Computed values

Ga3N2P (space group P31m) was studied in HSE06, where its conventional cell volume equals 168.1 Å³, its number of atoms in the cell equals 12 and its volume per atom equals 14.01 Å³.
Within r²SCAN+rVV10, Cl2CsI5Sb2 (space group Fmm2) is found to have a conventional cell volume of 1645 Å³ and a number of atoms in the cell of 40.
VW2Zr (space group P4/mmm) was studied in optPBE-vdW, where its conventional cell volume (Z = 1) equals 67.48 Å³ and its volume per atom equals 16.87 Å³.
Al5As3P2 (space group I-4m2) was studied in GFN1-xTB (tight binding), where its conventional cell volume (20 atoms) equals 430.6 Å³.